La4PtSn3 in Pmm2 by r²SCAN -> log moment slope with log volume -2.32, hydrostatic bulk modulus 62.4 GPa
RbScMnCl6 in P312 by GGA-PBEsol -> shear modulus (Hill average) 7.25 GPa, Young's modulus (Hill average) 19.12 GPa, elastic constant C11 36.18 GPa, elastic constant C12 16.35 GPa, elastic constant C13 12.08 GPa, elastic constant C33 17.60 GPa